DFT results

When the cubic silver(110)/orthorhombic Ca3AsN(100) contact is calculated with r2SCAN+rVV10 with HSE06 band edges (remark: this method failed a lab check: a barrier's change between two metals on one substrate), the n-type barrier height is 1.19 eV and the p-type barrier height is 0.440 eV. When the orthorhombic zirconium monosilicide (001)/cubic gallium nitride (110) contact is calculated with r2SCAN+rVV10 with HSE06 band edges (remark: this method failed a lab check: a barrier's change between two metals on one substrate), the n-type barrier height is 0.96 eV and the p-type barrier height is 2.05 eV. When tungsten(110)/orthorhombic perovskite-type calcium titanate (100) is calculated with r2SCAN+rVV10 with HSE06 band edges, the n-type barrier height is 0.134 eV. When monolayer SnSe2 on Ta(100) is calculated with r2SCAN+rVV10 with HSE06 band edges (remark: the sheet didn't stay whole; this method failed a lab check: a barrier's change between two contacts, against spectra), the n-type barrier height is 0.288 eV and the p-type barrier height is 1.147 eV.